* CsCl-type MoTa: PBE unit-cell volume 33.71 Å³, number of atoms in the cell 2
* TcNb$_3$Cs$_2$O$_{12}$ in Pmn2$_1$: r²SCAN unit-cell volume 573.5 Å³, number of atoms in the cell 36
* Al$_3$Cd in P$\bar{6}$m2: PBEsol unit-cell volume (Z = 1) 70.48 Å³
* AlPt$_2$ScSr in I$\bar{4}$m2: r²SCAN unit-cell volume 213.9 Å³, number of formula units Z 2
* NbZrSi$_2$ in Pbam: r²SCAN unit-cell volume 829.4 Å³, number of atoms in the cell 48
* Al$_2$Pt$_3$Sr in P6/mmm: mBEEF unit-cell volume 107.1 Å³, number of atoms in the cell 6
* InK$_2$H$_5$ in P4/mmm: r²SCAN unit-cell volume (Z = 1) 142.2 Å³, volume per atom 17.77 Å³
* Zr4ZnIn in C2/m: PBEsol unit-cell volume (Z = 2) 247.3 Å³
* TiRu$_4$W$_3$ in I4/mmm: PBEsol unit-cell volume (16 atoms) 232.6 Å³
* SiGeO$_4$ in Pmn2$_1$: MACE-MPA-0+D3(BJ) (machine-learned potential) unit-cell volume 104.8 Å³, number of formula units Z 2
* Sr$_5$B$_3$O$_9$I in C222$_1$: PBE0 unit-cell volume 1116 Å³, number of formula units Z 4
* BiSb$_3$Se$_2$Te$_4$ in Cm: PBE unit-cell volume 673.8 Å³, number of formula units Z 2, volume per atom 33.69 Å³
* α-MnSe: rSCAN (remark: not the ground state) unit-cell volume (8 atoms) 162.7 Å³
* PrCo2As2 in I4/mmm: r²SCAN unit-cell volume 167.9 Å³, number of formula units Z 2
* Ga$_3$Lu in I4/mmm: PET-OMat-S (machine-learned potential) unit-cell volume (32 atoms) 615.4 Å³
* Ge$_3$Sn$_3$N$_8$ in R$\bar{3}$m: PET-OMat-S (machine-learned potential) unit-cell volume (hexagonal axes) 500.7 Å³, number of atoms in the cell 42, volume per atom 11.92 Å³
* InMn$_3$C in Pm$\bar{3}$m: MACE-MPA-0 (machine-learned potential) unit-cell volume (Z = 1) 63.40 Å³
* HgMgTe$_2$ in P3m1: SevenNet-0+D3(BJ) (machine-learned potential) unit-cell volume 136.4 Å³, number of formula units Z 1
* TaTe4 in P4/mcc: PET-OMat-S (machine-learned potential) unit-cell volume (Z = 2) 299.9 Å³
* SnHfIr$_2$ in P6$_3$/mmc: r²SCAN unit-cell volume (8 atoms) 144.2 Å³
* La2NiSn3 in Cm: r²SCAN unit-cell volume (12 atoms) 310.6 Å³
* BiNa$_2$Cs in P$\bar{3}$m1: r2SCAN+rVV10 unit-cell volume (8 atoms) 305.3 Å³, volume per atom 38.16 Å³
* MoTaN$_2$ in P$\bar{3}$m1: PBE unit-cell volume (4 atoms) 42.04 Å³
* In$_4$P$_2$AsSb in Pmm2: PET-OMat-S (machine-learned potential) unit-cell volume 236.8 Å³, number of formula units Z 1